Computed values

calcite-type ScBO3 by HSE06 => theoretical minimum direct energy gap 6.30 eV
Zn3P2S8 [P-4n2], holes by HSE06+SOC => (PF/τ)_max (600 K) 10 ×10¹⁰ W/(m K² s), (PF/τ)_max (900 K) 14 ×10¹⁰ W/(m K² s)
Co2SiO4 [Imma] by r2SCAN+U => shear elastic modulus 83.4 GPa, modulus of elasticity in tension 218 GPa, Poisson ratio (ν) 0.31, mass density 5.03 g/cm^3, bulk modulus −V(∂P/∂V) 190 GPa, A^U 0.07; vs experiment: density = 5.044 g/cm³ (β, wadsleyite type, X-ray density); Co2SiO4 (Pnma): Poisson's ratio = 0.317 (300 K, isotropic aggregate average, from elastic constants); Co2SiO4 (olivine, Pnma): shear modulus = 62 GPa (single crystal, 298 K, isotropic average); Co2SiO4 (spinel, Fd-3m): bulk modulus = 210 GPa (powder, static compression XRD)
TlSrFe2Br8 [P1] by r2SCAN+U+rVV10 => E above hull 85 meV per atom, mass density 4.30 g/cm^3, spin-orbit-corrected formation energy per atom -1.104 eV per atom